formula & symmetry & theory & result & measured \\
\hline
SnGeS$_{3}$ & Cc, No. 9 & r2SCAN+rVV10 & density 3.66 g cm⁻³; E$_{hull}$ (compound itself excluded from the hull) 30 meV per atom; cohesion energy 3.78 eV per atom & SnGeS3 (monoclinic, P21/c): density = 3.879 g/cm³ (calculated from X-ray cell) \\
ilmenite nickel titanium trioxide & R$\bar{3}$, No. 148 & r2SCAN+U & density 5.07 g cm⁻³; E$_{hull}$ (compound itself excluded from the hull) -7 meV per atom & density = 5 g/cm³ (hexagonal, 298 K) \\
Na$_{4}$Cu$_{2}$Hg$_{2}$S$_{5}$ & Fmm2, No. 42 & r2SCAN meta-GGA & density 4.71 g cm⁻³; E$_{hull}$ (compound itself excluded from the hull) 68 meV per atom; cohesion energy 2.85 eV per atom & - \\
La$_{2}$MgIr$_{3}$ & R$\bar{3}$m, No. 166 & GGA-PBE & density 12.20 g cm⁻³; E$_{hull}$ (compound itself excluded from the hull) 73 meV per atom; cohesion energy 5.91 eV per atom; D(E$_{F}$) 0.69 per eV per atom & - \\
hexagonal Na3Sb & P63/mmc & r2SCAN+rVV10 & density 2.75 g cm⁻³; E$_{hull}$ (compound itself excluded from the hull) -84 meV per atom; cohesion energy 2.11 eV per atom & density = 2.68 g/cm³ (hexagonal, calculated from X-ray cell) \\
BaMg & Pm-3m & r2SCAN meta-GGA & density 3.19 g cm⁻³; E$_{hull}$ (compound itself excluded from the hull) 20 meV per atom; cohesion energy 1.93 eV per atom; D(E$_{F}$) 0.78 per eV per atom & - \\
YRhB$_{4}$ & Pbam, No. 55 & r2SCAN meta-GGA & density 6.38 g cm⁻³; E$_{hull}$ (compound itself excluded from the hull) 7 meV per atom; cohesion energy 6.39 eV per atom; D(E$_{F}$) 0.22 per eV per atom & - \\
LiPt2Cd & Fm-3m & r2SCAN meta-GGA & density 13.75 g cm⁻³; E$_{hull}$ (compound itself excluded from the hull) 107 meV per atom; cohesion energy 3.92 eV per atom; D(E$_{F}$) 0.19 per eV per atom & - \\